First-principles data

At the r²SCAN level, NbMnPd14 (space group P4/mmm, tetragonal) shows a magnetic moment of 5.09 μB per formula unit. According to BEEF-vdW, Gd3Ga5O12 garnet (remark: in its own antiferromagnetic order) has a magnetic moment of 0.00 μB per formula unit. At the revPBE level, Fe3Pd (space group P-6m2) (remark: another spin order may be lower) shows a magnetic moment of 8.05 μB per formula unit. According to r²SCAN, La7YNb24O72 (space group P1, triclinic) has a magnetic moment of 0.00 μB per formula unit. At the r²SCAN level, Ge3MoO9 (space group P1, triclinic) shows a magnetic moment of 0.00 μB per formula unit. At the HSEsol level, MnNi3Pd (space group I4mm, tetragonal) (remark: another spin order may be lower) shows a magnetic moment of 6.54 μB per formula unit. At the HLE17 level, Na2MoOCl5 (space group I4mm, tetragonal) (remark: another spin order may be lower) shows a magnetic moment of 1.00 μB per formula unit. According to HSE, BaMg28Cd2ZnO32 (space group I4/mmm, tetragonal) has a magnetic moment of 0.00 μB per formula unit.